crystal  space group  functional  remark  formation energy from the elements [eV atom⁻¹]  observed
GaAl2As3  Cc, monoclinic  DFT-r2SCAN  -  -0.6  -
La4IrIn2  C2/m, monoclinic  DFT-r2SCAN  -  -0.6  -
Cu2PtGa  P21/m, monoclinic  DFT-r2SCAN  -  -0.3  -
Cd5HgZn2Te8  P3m1, trigonal  AM05  doubtful: it includes the strain energy of another functional's geometry  -0.4  -
SmSnF7  P21/c, monoclinic  DFT-r2SCAN  -  -3.5  -
RuNi2Al3  P4/mmm  DFT-HSE06  doubtful: it includes the strain energy of another functional's geometry  -0.8  -
β-CoGa  -  DFT-r2SCAN  -  -0.2  formation enthalpy = -71 kJ/mol (B2)
In4Ga3P6Sb  R3m  DFT-HSE06  doubtful: it includes the strain energy of another functional's geometry  -0.3  -